{"formula": "CuAu-I-type Ga₂SbAs", "xc": "LDA", "unit-cell volume [Å³]": 99.74, "number of formula units Z": 1, "volume per atom [Å³]": 24.93}
{"formula": "BaAg₂GeTe₄", "sg": "I222", "xc": "r2SCAN+rVV10", "volume of the unit cell [Å³]": 511.5, "number of formula units Z": 2}